First-principles data

At the r²SCAN level, Cs4AmO4 (space group C2/m) shows a calculated smallest valence-to-conduction band separation at the same k-point of 0.75 eV and a calculated band-gap energy (incl. SOC) of 0.39 eV.

At the HSE06 level, VP4 (space group C2/c) shows a calculated smallest valence-to-conduction band separation at the same k-point of 1.26 eV.